DFT results

We ran DFT (r2SCAN) on Mn5Ga2Si (Cmcm) and found that its cell volume V is 449.6 Å³ and its number of atoms in the cell is 32. When Co3Pb5Ge (C2/m) is calculated with DFT (r2SCAN), the unit-cell volume (Z = 4) is 816.1 Å³. When Mg2Al2S5 (P-3m1) is calculated with r2SCAN+rVV10, the unit cell volume (Z = 1) is 178.7 Å³. When W2N (P63/mmc) is calculated with HSEsol, the cell volume is 70.78 Å³, the number of formula units Z is 2 and the volume per atom is 11.80 Å³. We ran MACE-MPA-0 (machine-learned potential) on Sr2Pb4TeSe5 (C2/m) and found that its unit cell volume is 759.9 Å³, its number of formula units Z is 2 and its volume per atom is 31.66 Å³. When Ti2Co3Cu (R-3m) is calculated with DFT (PBEsol), the volume of the conventional unit cell (hexagonal axes, Z = 3) is 217.3 Å³. We ran B1WC on Na2MgGeS4 (I-42m) and found that its unit cell volume (Z = 2) is 320.4 Å³. When Ca6VSO7 (F-43m) is calculated with CHGNet 0.3.0 (machine-learned potential), the unit cell volume is 948.9 Å³, the number of atoms in the cell is 60 and the volume per atom is 15.82 Å³. When GeZnO2 (Pmc21) is calculated with SevenNet-l3i5 (machine-learned potential) (remark: doubtful: it relaxed to a cell whose proportions differ from the given one's by over 8%), the cell volume is 140.8 Å³ and the number of formula units Z is 2. We ran DFT (r2SCAN) on Ni13Co2 (C2/m) and found that its cell volume is 316.1 Å³ and its number of atoms in the cell is 30. When AlCu (Pm-3m) is calculated with EAM (force field), the unit-cell volume (2 atoms) is 27.99 Å³ and the volume per atom is 13.99 Å³. When Cr4C3N (Fmm2) is calculated with DFT (r2SCAN), the conventional cell volume is 258.9 Å³ and the number of atoms in the cell is 32.